{"formula": "MnAl₂", "sg": "Cmmm", "xc": "r²SCAN", "energy above hull [meV/atom]": 11, "cohesive energy [eV/atom]": 3.72, "states at Fermi level [per eV per atom]": 0.31, "unenhanced Sommerfeld coefficient [mJ/(mol K²)]": 2.19, "density [g/cm³]": 4.21}
{"formula": "Nb₂Ru₅AlSi₂", "sg": "P4/mbm", "xc": "r²SCAN", "energy above hull [meV/atom]": 83, "cohesive energy [eV/atom]": 6.31, "states at Fermi level [per eV per atom]": 0.27, "unenhanced Sommerfeld coefficient [mJ/(mol K²)]": 6.3, "density [g/cm³]": 9.00}
{"formula": "U2PuN3", "sg": "Immm", "xc": "r²SCAN", "energy above hull [meV/atom]": 10, "cohesive energy [eV/atom]": 6.30, "states at Fermi level [per eV per atom]": 0.63, "unenhanced Sommerfeld coefficient [mJ/(mol K²)]": 8.94, "density [g/cm³]": 14.19, "formation energy with spin-orbit coupling [eV/atom]": -1.588}
{"formula": "Ba₂SrOsO₆", "sg": "I4/m", "xc": "r²SCAN", "energy above hull [meV/atom]": 0.0, "cohesive energy [eV/atom]": 5.55, "states at Fermi level [per eV per atom]": 0.38, "unenhanced Sommerfeld coefficient [mJ/(mol K²)]": 9.1, "density [g/cm³]": 6.89, "formation energy with spin-orbit coupling [eV/atom]": -2.454}
{"formula": "ScMn6Si6", "sg": "P6/mmm", "xc": "r²SCAN", "energy above hull [meV/atom]": 2, "cohesive energy [eV/atom]": 4.38, "states at Fermi level [per eV per atom]": 0.21, "unenhanced Sommerfeld coefficient [mJ/(mol K²)]": 6.4, "density [g/cm³]": 5.35}
{"formula": "CaPd₂Au", "sg": "P4/mmm", "xc": "r²SCAN", "energy above hull [meV/atom]": 8, "cohesive energy [eV/atom]": 4.06, "states at Fermi level [per eV per atom]": 0.29, "unenhanced Sommerfeld coefficient [mJ/(mol K²)]": 2.72, "density [g/cm³]": 10.59, "formation energy with spin-orbit coupling [eV/atom]": -0.634}
{"formula": "CrOsO₄", "sg": "Cmmm", "xc": "r2SCAN+U", "energy above hull [meV/atom]": 27, "states at Fermi level [per eV per atom]": 0.36, "unenhanced Sommerfeld coefficient [mJ/(mol K²)]": 5.04, "density [g/cm³]": 8.22, "formation energy with spin-orbit coupling [eV/atom]": -1.713}
{"formula": "Sc₆P₂Te₃Se", "sg": "C2/m", "xc": "r²SCAN", "energy above hull [meV/atom]": 27, "cohesive energy [eV/atom]": 4.94, "states at Fermi level [per eV per atom]": 0.40, "unenhanced Sommerfeld coefficient [mJ/(mol K²)]": 11.3, "density [g/cm³]": 4.94, "formation energy with spin-orbit coupling [eV/atom]": -1.582}
{"formula": "Ta₂VMo₃", "sg": "P4/mmm", "xc": "r²SCAN", "energy above hull [meV/atom]": 38, "cohesive energy [eV/atom]": 6.39, "states at Fermi level [per eV per atom]": 0.64, "unenhanced Sommerfeld coefficient [mJ/(mol K²)]": 9.06, "density [g/cm³]": 12.2, "formation energy with spin-orbit coupling [eV/atom]": -0.155}
{"formula": "Sr₂AuSi₂", "sg": "C2/m", "xc": "r²SCAN", "energy above hull [meV/atom]": 49, "cohesive energy [eV/atom]": 3.91, "states at Fermi level [per eV per atom]": 0.42, "unenhanced Sommerfeld coefficient [mJ/(mol K²)]": 5.00, "density [g/cm³]": 5.53, "formation energy with spin-orbit coupling [eV/atom]": -0.653}
{"formula": "Zr₃ZnIn₂", "sg": "P4/mmm", "xc": "r²SCAN", "energy above hull [meV/atom]": 22, "cohesive energy [eV/atom]": 4.27, "states at Fermi level [per eV per atom]": 0.59, "unenhanced Sommerfeld coefficient [mJ/(mol K²)]": 8.40, "density [g/cm³]": 7.60}
{"formula": "La₄RhCu", "sg": "P2₁/m", "xc": "r²SCAN", "energy above hull [meV/atom]": 43, "cohesive energy [eV/atom]": 4.51, "states at Fermi level [per eV per atom]": 0.94, "unenhanced Sommerfeld coefficient [mJ/(mol K²)]": 13.26, "density [g/cm³]": 6.70}
{"formula": "PtV₂S₆", "sg": "C2/m", "xc": "r2SCAN+rVV10", "energy above hull [meV/atom]": 86, "cohesive energy [eV/atom]": 4.60, "states at Fermi level [per eV per atom]": 0.18, "unenhanced Sommerfeld coefficient [mJ/(mol K²)]": 3.69, "density [g/cm³]": 5.14, "formation energy with spin-orbit coupling [eV/atom]": -0.768}
{"formula": "Y6GaSn2", "sg": "P-62m", "xc": "r²SCAN", "energy above hull [meV/atom]": 0.0, "cohesive energy [eV/atom]": 4.49, "states at Fermi level [per eV per atom]": 0.41, "unenhanced Sommerfeld coefficient [mJ/(mol K²)]": 8.82, "density [g/cm³]": 5.47, "formation energy with spin-orbit coupling [eV/atom]": -0.708}
{"formula": "SrAl₃Ge", "sg": "I4mm", "xc": "r²SCAN", "energy above hull [meV/atom]": 74, "cohesive energy [eV/atom]": 3.59, "states at Fermi level [per eV per atom]": 0.49, "unenhanced Sommerfeld coefficient [mJ/(mol K²)]": 5.75, "density [g/cm³]": 3.69}
{"formula": "La₂AgSn", "sg": "Fm3̄m", "xc": "r²SCAN", "energy above hull [meV/atom]": 56, "cohesive energy [eV/atom]": 4.10, "states at Fermi level [per eV per atom]": 0.44, "unenhanced Sommerfeld coefficient [mJ/(mol K²)]": 4.12, "density [g/cm³]": 7.07, "formation energy with spin-orbit coupling [eV/atom]": -0.608}
{"formula": "Ba₃PdAu", "sg": "Amm2", "xc": "r²SCAN", "energy above hull [meV/atom]": 65, "cohesive energy [eV/atom]": 3.25, "states at Fermi level [per eV per atom]": 0.72, "unenhanced Sommerfeld coefficient [mJ/(mol K²)]": 8.50, "density [g/cm³]": 5.96, "formation energy with spin-orbit coupling [eV/atom]": -0.514}
{"formula": "Ti₂Ni₂Ir₂ZnAl", "sg": "P4̄m2", "xc": "r²SCAN", "energy above hull [meV/atom]": 11, "cohesive energy [eV/atom]": 5.48, "states at Fermi level [per eV per atom]": 0.49, "unenhanced Sommerfeld coefficient [mJ/(mol K²)]": 9.20, "density [g/cm³]": 10.7, "formation energy with spin-orbit coupling [eV/atom]": -0.726}
{"formula": "Mg3Ir4Ga4", "sg": "Immm", "xc": "r²SCAN", "energy above hull [meV/atom]": 86, "cohesive energy [eV/atom]": 4.53, "states at Fermi level [per eV per atom]": 0.33, "unenhanced Sommerfeld coefficient [mJ/(mol K²)]": 8.6, "density [g/cm³]": 10.59, "formation energy with spin-orbit coupling [eV/atom]": -0.421}
{"formula": "ZrPd₂Ag", "sg": "Pmmn", "xc": "r²SCAN", "energy above hull [meV/atom]": 42, "cohesive energy [eV/atom]": 4.76, "states at Fermi level [per eV per atom]": 0.42, "unenhanced Sommerfeld coefficient [mJ/(mol K²)]": 3.96, "density [g/cm³]": 10.2}
{"formula": "B2 ScAl", "xc": "r²SCAN", "energy above hull [meV/atom]": 7, "cohesive energy [eV/atom]": 4.28, "states at Fermi level [per eV per atom]": 0.36, "unenhanced Sommerfeld coefficient [mJ/(mol K²)]": 1.70, "density [g/cm³]": 3.12}
{"formula": "Ta₅Co₄P₄", "sg": "I4/m", "xc": "r²SCAN", "energy above hull [meV/atom]": 18, "cohesive energy [eV/atom]": 6.30, "states at Fermi level [per eV per atom]": 0.53, "unenhanced Sommerfeld coefficient [mJ/(mol K²)]": 16.4, "density [g/cm³]": 12.37, "formation energy with spin-orbit coupling [eV/atom]": -0.748}
{"formula": "NiAgIn", "sg": "Cmcm", "xc": "r²SCAN", "energy above hull [meV/atom]": 105, "cohesive energy [eV/atom]": 3.35, "states at Fermi level [per eV per atom]": 0.46, "unenhanced Sommerfeld coefficient [mJ/(mol K²)]": 3.24, "density [g/cm³]": 9.72}
{"formula": "La2CrN3", "sg": "Immm", "xc": "r²SCAN", "energy above hull [meV/atom]": 43, "cohesive energy [eV/atom]": 5.55, "states at Fermi level [per eV per atom]": 0.22, "unenhanced Sommerfeld coefficient [mJ/(mol K²)]": 3.12, "density [g/cm³]": 6.73}
{"formula": "La3Ir7Ga2", "sg": "R-3m", "xc": "r²SCAN", "energy above hull [meV/atom]": 0.0, "cohesive energy [eV/atom]": 6.38, "states at Fermi level [per eV per atom]": 0.59, "unenhanced Sommerfeld coefficient [mJ/(mol K²)]": 16.7, "density [g/cm³]": 14.36, "formation energy with spin-orbit coupling [eV/atom]": -0.762}
{"formula": "Pd₄Pt₅Sn₄", "sg": "I4/m", "xc": "r²SCAN", "energy above hull [meV/atom]": 88, "cohesive energy [eV/atom]": 4.86, "states at Fermi level [per eV per atom]": 0.40, "unenhanced Sommerfeld coefficient [mJ/(mol K²)]": 12.3, "density [g/cm³]": 14.26, "formation energy with spin-orbit coupling [eV/atom]": -0.382}
{"formula": "Ba₂CuPoO₆", "sg": "Fm3̄m", "xc": "r²SCAN", "energy above hull [meV/atom]": 0.0, "cohesive energy [eV/atom]": 4.52, "states at Fermi level [per eV per atom]": 0.07, "unenhanced Sommerfeld coefficient [mJ/(mol K²)]": 1.7, "density [g/cm³]": 7.59, "formation energy with spin-orbit coupling [eV/atom]": -1.735}
{"formula": "Zr₆Cr₇", "sg": "C2/m", "xc": "r²SCAN", "energy above hull [meV/atom]": 126, "cohesive energy [eV/atom]": 4.38, "states at Fermi level [per eV per atom]": 0.89, "unenhanced Sommerfeld coefficient [mJ/(mol K²)]": 27.2, "density [g/cm³]": 6.40}
{"formula": "ZrNb", "sg": "P4/nmm", "xc": "r²SCAN", "energy above hull [meV/atom]": 55, "cohesive energy [eV/atom]": 6.01, "states at Fermi level [per eV per atom]": 1.38, "unenhanced Sommerfeld coefficient [mJ/(mol K²)]": 6.52, "density [g/cm³]": 7.43, "observed": "Nb0.5Zr0.5 (alloy, bcc, Im-3m): Sommerfeld coefficient 8.3 mJ/(mol K²)"}
{"formula": "Ag₆Zn₃In", "sg": "P2₁/m", "xc": "r²SCAN", "energy above hull [meV/atom]": 27, "cohesive energy [eV/atom]": 2.43, "states at Fermi level [per eV per atom]": 0.26, "unenhanced Sommerfeld coefficient [mJ/(mol K²)]": 6.1, "density [g/cm³]": 9.52}
{"formula": "Y₆ZrS₈", "sg": "Fm3̄m", "xc": "r²SCAN", "energy above hull [meV/atom]": 40, "cohesive energy [eV/atom]": 5.85, "states at Fermi level [per eV per atom]": 0.43, "unenhanced Sommerfeld coefficient [mJ/(mol K²)]": 15.3, "density [g/cm³]": 4.45}
{"formula": "Y₂PtGa₃", "sg": "Cm", "xc": "r²SCAN", "energy above hull [meV/atom]": 26, "cohesive energy [eV/atom]": 4.70, "states at Fermi level [per eV per atom]": 0.39, "unenhanced Sommerfeld coefficient [mJ/(mol K²)]": 5.46, "density [g/cm³]": 8.12, "formation energy with spin-orbit coupling [eV/atom]": -0.958}